{"formula": "La3RuIn", "sg": "Cmcm", "xc": "r2SCAN", "D_calc [g/cc]": 6.60, "decomposition energy (negative if stable) [meV atom⁻¹]": 82, "atomisation energy per atom [eV/atom]": 4.52, "Fermi-level density of states [per eV per atom]": 0.74}
{"formula": "amorphous Ti73Hf27 oxide", "xc": "r2SCAN+rVV10", "remark": "a learned potential made the glass", "material density [g/cc]": 5.503, "Young's modulus of elasticity [GPa]": 125.708, "mean number of nearest neighbours around a cation": 5.884, "avg. bond length [Å]": 1.991, "formation energy relative to the pure elements [eV/atom]": -3.415}
{"formula": "Fe3In2GaO9", "sg": "P63/mcm, no. 193", "xc": "r2SCAN+U", "D_calc [g/cc]": 5.96, "decomposition energy (negative if stable) [meV atom⁻¹]": 45}
{"formula": "In2AlBi3", "sg": "Cm, no. 8", "xc": "PBEsol", "D_calc [g/cc]": 8.775, "nearest-neighbor distance averaged over all atoms [Å]": 2.974, "lattice parameter a [Å]": 6.476, "lattice constant b [Å]": 5.998, "lattice constant c [Å]": 8.818, "conventional-cell β [deg]": 102.5}
{"formula": "RuWO6", "sg": "P2, no. 3", "xc": "r2SCAN+rVV10", "D_calc [g/cc]": 6.63, "decomposition energy (negative if stable) [meV atom⁻¹]": 45, "atomisation energy per atom [eV/atom]": 5.62, "Fermi-level density of states [per eV per atom]": 0.02}
{"formula": "YGe3N3", "sg": "P21/c, no. 14", "xc": "r2SCAN", "D_calc [g/cc]": 5.09, "decomposition energy (negative if stable) [meV atom⁻¹]": 72, "atomisation energy per atom [eV/atom]": 4.87, "Fermi-level density of states [per eV per atom]": 0.03}
{"formula": "ZrNb2C3", "sg": "P-3m1, no. 164", "xc": "r2SCAN", "D_calc [g/cc]": 7.34, "decomposition energy (negative if stable) [meV atom⁻¹]": 5, "atomisation energy per atom [eV/atom]": 7.66, "Fermi-level density of states [per eV per atom]": 0.28}
{"formula": "Cs2CeCl6", "sg": "P-3m1, no. 164", "xc": "r2SCAN", "D_calc [g/cc]": 3.43, "decomposition energy (negative if stable) [meV atom⁻¹]": -88, "atomisation energy per atom [eV/atom]": 3.83}
{"formula": "Nd2LuPt2", "sg": "R-3, no. 148", "xc": "r2SCAN", "D_calc [g/cc]": 11.25, "decomposition energy (negative if stable) [meV atom⁻¹]": 17, "Fermi-level density of states [per eV per atom]": 0.85}
{"formula": "CoF3", "sg": "C2/c", "xc": "r2SCAN+U", "D_calc [g/cc]": 4.01, "expt.": "CoF3 (hexagonal, R-3c): density 3.88 g/cm³"}
{"formula": "Hf3C2N", "sg": "C2/m, no. 12", "xc": "r2SCAN", "D_calc [g/cc]": 13.01, "decomposition energy (negative if stable) [meV atom⁻¹]": -4, "atomisation energy per atom [eV/atom]": 7.94, "Fermi-level density of states [per eV per atom]": 0.17}
{"formula": "MnPt2Se6", "sg": "C2/m, no. 12", "xc": "r2SCAN", "D_calc [g/cc]": 7.18, "decomposition energy (negative if stable) [meV atom⁻¹]": 14, "atomisation energy per atom [eV/atom]": 3.82}
{"formula": "SrIr2Al3", "sg": "P6/mmm, no. 191", "xc": "r2SCAN", "D_calc [g/cc]": 8.36, "decomposition energy (negative if stable) [meV atom⁻¹]": 165, "atomisation energy per atom [eV/atom]": 5.13, "Fermi-level density of states [per eV per atom]": 0.44}
{"formula": "Nb6ZnC3Sb2", "sg": "Cmcm, no. 63", "xc": "r2SCAN", "D_calc [g/cc]": 8.10, "decomposition energy (negative if stable) [meV atom⁻¹]": 38, "atomisation energy per atom [eV/atom]": 6.16, "Fermi-level density of states [per eV per atom]": 0.37}
{"formula": "Zn2SiO4-II", "xc": "r2SCAN", "D_calc [g/cc]": 4.67, "atomisation energy per atom [eV/atom]": 4.96, "expt.": "Zn2SiO4 (willemite, R-3): density 4.17 g/cm³ (X-ray density from cell)"}
{"formula": "Mn6CoRu", "sg": "Cmmm, no. 65", "xc": "r2SCAN", "D_calc [g/cc]": 7.55, "decomposition energy (negative if stable) [meV atom⁻¹]": 23, "atomisation energy per atom [eV/atom]": 3.94, "Fermi-level density of states [per eV per atom]": 0.35}